Compound  Symmetry  System  Theory  Remark  Electron band mass [m0]  expt.
Lu3GaSiGe3O14  No. 12  -  GGA-PBEsol  -  0.36  -
monoclinic benzene (C6H6)  P21/c  at 2 GPa  r²SCAN+D3(BJ)  -  1.14  -
C10Br8N2  P21/c  -  HSE06+D3(BJ)  doubtful  2.62  -
Ba7Zr(BO3)6  No. 148  -  r²SCAN  -  4.50  -
Ba3ZnN2O  No. 123  -  HSE  -  0.55  -
NaErSe2  R-3m  -  r²SCAN  -  0.51  -
BeZn2Se2Te  No. 156  +2.25% (10-10) biaxial strain  HSE  -  0.15  -
CsCrP2TeS6  No. 5  -  r²SCAN+rVV10  -  5.30  -
In7Cr9S24  No. 8  -  r²SCAN  -  0.69  -
Rb2SICl3Br2  No. 42  -  GGA-PBEsol  -  0.41  -
silicon(IV) oxide  No. 5  -  GGA-PBEsol  -  0.58  SiO2 (amorphous): electron mass 0.5 m_e (film, tunnelling effective mass, thermally grown thin oxide, Fowler-Nordheim tunnelling)
NaLi2AgSr2S4  No. 8  -  r²SCAN  -  0.30  -